Computed values

1. MgSeO3·2H2O [No. 14]: r2SCAN shifted to the HSE06 gap direct optical absorption onset E_onset at 1 μm⁻¹ 6.48 eV, calculated onset–gap separation (E_onset − E_gap) 0.10 eV, direct optical absorption onset E_onset at 10 μm⁻¹ 6.59 eV, linear absorption coefficient (direct transitions, 589 nm) 0.00 per μm, ideal solar cell efficiency η (thickness L = 0.5 μm, direct absorption) 0.0 %
2. RbSc4Zr2B10O2 [No. 187]: r²SCAN calculated band gap 0.00 eV
3. NaKHgTe [No. 216]: PBEsol lowest zone-center optical phonon frequency (negative if imaginary) 44.95 cm-1, direction-averaged optical dielectric constant 8.345, n_avg (long-wavelength limit, mean over directions) 2.889, linear birefringence (e-ray index minus o-ray index) 0.000
4. AuGaSe2O8 [C2/m]: HSE06 atomic volume 16.0 A^3/atom
5. Ca3IrO6 [No. 14]: r²SCAN electron effective mass at 15° from the normal to the ab plane 0.87 m_0, electron m* (∥ b) 1.5 m_0, m_e* at 15° from a 1.8 m_0
6. NbO2Br [Pnma]: HSE06 calculated min. direct gap 2.83 eV, calculated energy gap including spin-orbit interaction 2.70 eV
7. Pd2AgGa2 [No. 127]: r²SCAN Drude plasma energy ħΩ_p 5.67 eV, rms band velocity at the Fermi level 7.87 ×10⁵ m/s, resistivity–mean free path product (ρλ) 13.0 ×10⁻¹⁶ Ω m², minimum plasma energy ħω_p 5.39 eV, largest principal plasma frequency 6.20 eV, resistivity × MFP along the best axis 9.88 ×10⁻¹⁶ Ω m²
8. SbSe6IF6 [P2/c]: r2SCAN+rVV10 E_f -1.28 eV/atom
9. MoGaB4 [No. 71]: PBEsol atomic volume 8.9 A^3/atom
10. Nb2TaAl [No. 123]: r²SCAN electronic DOS in a window of about ±0.2 eV centered on the Fermi energy 0.595 states/eV per atom, average electron speed at the Fermi level 3.456 10⁵ m/s, G_VRH 68.74 GPa, isotropic Young's modulus in the Voigt–Reuss–Hill (VRH) scheme 182.2 GPa, elastic tensor component C11 248.3 GPa, elastic tensor component C12 156.5 GPa
11. TlPdTeO6 [No. 163]: r²SCAN electronic density of states at the Fermi level N(E_F) 0.39 per eV per atom
12. CaPtAl [No. 129]: PBEsol product of resistivity and electron mean free path along the c direction 34.99 10⁻¹⁶ Ω m²